* AlGa2Sb3 (space group P3m1): r2SCAN+rVV10 unit cell volume 172.9 Å³, number of atoms in the cell 6
* β-salt of tartar: hybrid DFT (HSE06) unit cell volume (24 atoms) 385.2 Å³
* bcc Fe (space group Im-3m): DFT (r2SCAN) unit cell volume (2 atoms) 23.55 Å³, volume per atom 11.78 Å³
* Ag7Si (space group Fm-3m): DFT (r2SCAN) unit cell volume 541.8 Å³, number of atoms in the cell 32, volume per atom 16.93 Å³